At the r²SCAN level, Sr2IrAl2 (C2/m) shows an average first-shell bond length around the Al site of 2.572 Å.